{"compound": "Al1 Ca8 Pd2", "space_group": "C2/m", "method": "r2SCAN", "absolute value of eQV_zz/h at the aluminum nucleus [MHz]": 1.43, "highest zero-field quadrupole resonance frequency of the Al nuclei [MHz]": 0.397}